{"compound": "Y6Ni2Cu", "space_group": "Immm", "method": "r2SCAN+rVV10", "unit cell volume (36 atoms) [Å³]": 860.0, "volume per atom [Å³]": 23.89}
{"compound": "wurtzite MgS", "method": "PET-MAD-S 1.6 (machine-learned potential)", "unit cell volume [Å³]": 90.86, "number of formula units Z": 2, "volume per atom [Å³]": 22.71}
{"compound": "LiInRh4O8", "space_group": "F-43m", "method": "r2SCAN", "unit cell volume [Å³]": 646.8, "number of atoms in the cell": 56}
{"compound": "CaRuSi3", "space_group": "I4mm", "method": "r2SCAN", "unit cell volume (10 atoms) [Å³]": 171.5}
{"compound": "A15 Mo3Al", "space_group": "Pm-3n", "method": "PBEsol", "unit cell volume (Z = 2) [Å³]": 119.1}
{"compound": "Zr3Pt2S7Se3", "space_group": "P3m1", "method": "r2SCAN+D3(BJ)", "unit cell volume (15 atoms) [Å³]": 326.6}
{"compound": "DyOF", "space_group": "R-3m", "method": "PBEsol", "unit cell volume (hexagonal axes, Z = 6) [Å³]": 234.6}
{"compound": "AgI", "space_group": "F-43m", "method": "revPBE+D3", "unit cell volume (Z = 4) [Å³]": 271.9}
{"compound": "LiCrO2", "space_group": "Cmcm", "method": "MACE-MPA-0 (machine-learned potential)", "remark": "doubtful", "unit cell volume (Z = 4) [Å³]": 148.8}
{"compound": "AgCuAl", "space_group": "P3m1", "method": "SevenNet-0 (machine-learned potential)", "unit cell volume (Z = 1) [Å³]": 45.58}
{"compound": "BaPb2O2S", "space_group": "P21/m", "method": "r2SCAN+rVV10", "unit cell volume [Å³]": 286.4, "number of atoms in the cell": 12}
{"compound": "WC-type ZrSe", "method": "r2SCAN+rVV10", "unit cell volume (Z = 1) [Å³]": 39.95}
{"compound": "Sc8AsP5Te2", "space_group": "Immm", "method": "r2SCAN", "unit cell volume [Å³]": 658.1, "number of atoms in the cell": 32, "volume per atom [Å³]": 20.57}
{"compound": "TaTiAl6", "space_group": "Cmmm", "method": "EAM (force field)", "unit cell volume (16 atoms) [Å³]": 268.4}
{"compound": "Ge3SiC2", "space_group": "P3m1", "method": "GFN1-xTB (tight binding)", "unit cell volume (6 atoms) [Å³]": 99.33, "volume per atom [Å³]": 16.55}
{"compound": "Sc3Zn2Sn", "space_group": "P4/mmm", "method": "PBEsol", "unit cell volume (6 atoms) [Å³]": 115.3}
{"compound": "Rb2AgP", "space_group": "Cmcm", "method": "r2SCAN", "unit cell volume (Z = 4) [Å³]": 500.7}
{"compound": "MgSn2CdO4", "space_group": "Pm", "method": "PBE", "unit cell volume [Å³]": 144.5, "number of formula units Z": 1, "volume per atom [Å³]": 18.06}
{"compound": "Ge3C", "space_group": "P3m1", "method": "GFN1-xTB (tight binding)", "unit cell volume (4 atoms) [Å³]": 74.22}
{"compound": "ScCuSi", "space_group": "P-62m", "method": "r2SCAN", "unit cell volume (Z = 3) [Å³]": 138.8}
{"compound": "RbAgH2Br4", "space_group": "I222", "method": "PBEsol", "unit cell volume [Å³]": 433.5, "number of atoms in the cell": 16, "volume per atom [Å³]": 27.09}
{"compound": "Rb4IrO4", "space_group": "I4/m", "method": "MACE-MPA-0 (machine-learned potential)", "remark": "not the ground state", "unit cell volume [Å³]": 395.3, "number of atoms in the cell": 18, "volume per atom [Å³]": 21.96}
{"compound": "BaCa2S3", "space_group": "Immm", "method": "r2SCAN", "unit cell volume (Z = 2) [Å³]": 332.1, "volume per atom [Å³]": 27.67}
{"compound": "Sn3C2Si7", "space_group": "Cm", "method": "PBEsol", "unit cell volume [Å³]": 436.6, "number of atoms in the cell": 24, "volume per atom [Å³]": 18.19}